Computed values

| Formula | Space group | Functional | Remark | Result |
|---|---|---|---|---|
| LaY4 | I4/m | rev-vdW-DF2 | - | unit cell volume (Z = 2) 328.7 Å³ |
| FeTb3B7 | Cmcm, orthorhombic | r2SCAN | - | unit cell volume 503.8 Å³; number of formula units Z 4; volume per atom 11.45 Å³ |
| ZnMn2Ge2O7 | P-421m, tetragonal | PBE+U | - | unit cell volume (Z = 2) 320.2 Å³; volume per atom 13.34 Å³ |
| CaBa2Li2CsF9 | P63/mmc, hexagonal | r2SCAN | - | unit cell volume 438.9 Å³; number of formula units Z 2; volume per atom 14.63 Å³ |
| ZnTiF6 | Fm-3m | PBEsol+U | - | unit cell volume (Z = 4) 444.9 Å³ |
| Sn2ZnSr | Cmcm, orthorhombic | PET-MAD-S 1.6 (machine-learned potential) | - | unit cell volume 438.6 Å³; number of atoms in the cell 16 |
| TiS2 | Pa-3, cubic | r2SCAN+rVV10 | - | unit cell volume (12 atoms) 214.1 Å³ |
| BiPd5Th4 | Immm, orthorhombic | PBE | - | unit cell volume (Z = 2) 486.4 Å³ |
| Ag8As | I4/mmm, tetragonal | r2SCAN | - | unit cell volume 314.3 Å³; number of formula units Z 2 |
| Ga3NbZr4 | I4/mcm, tetragonal | r2SCAN+SOC | - | unit cell volume 615.7 Å³; number of formula units Z 4 |
| Tl2CdTe2 | P21/m | r2SCAN | - | unit cell volume 369.1 Å³; number of formula units Z 2; volume per atom 36.91 Å³ |
| UPaBaO6 | P42/mmc, tetragonal | r2SCAN+U | - | unit cell volume 324.2 Å³; number of formula units Z 2 |
| Y2AsO | Pmmn | r2SCAN | - | unit cell volume (Z = 2) 167.8 Å³ |
| Ni2BiBP2O10 | P21/m, monoclinic | r2SCAN+U | - | unit cell volume 344.6 Å³; number of formula units Z 2 |
| Lu2RuSn2 | Pbam | r2SCAN | - | unit cell volume (Z = 2) 226.1 Å³; volume per atom 22.61 Å³ |
| Sn2CrHf | Cmmm, orthorhombic | r2SCAN | - | unit cell volume 491.0 Å³; number of formula units Z 6 |
| ScFe2CrN | P4/mmm, tetragonal | PET-OMat-S (machine-learned potential) | - | unit cell volume 58.62 Å³; number of atoms in the cell 5 |
| Bi3O2F5 | Pnma, orthorhombic | r2SCAN | - | unit cell volume 588.0 Å³; number of atoms in the cell 40; volume per atom 14.70 Å³ |
| Mn5O8 | C2/m, monoclinic | PBE | - | unit cell volume (Z = 2) 272.7 Å³ |
| La2NSe | R-3m, rhombohedral | r2SCAN | - | unit cell volume (hexagonal axes) 276.7 Å³; number of formula units Z 3; volume per atom 23.06 Å³ |
| ZnPd2Y8 | C2/m, monoclinic | r2SCAN | - | unit cell volume 594.7 Å³; number of atoms in the cell 22 |
| Sn2TiMnLa | I-4m2, tetragonal | LDA | doubtful | unit cell volume 217.5 Å³; number of atoms in the cell 10 |
| UNiBa2O6 | Fm-3m, cubic | r2SCAN+U | - | unit cell volume 582.4 Å³; number of atoms in the cell 40 |
| GaCo8 | I4/mmm, tetragonal | r2SCAN | - | unit cell volume 199.8 Å³; number of formula units Z 2 |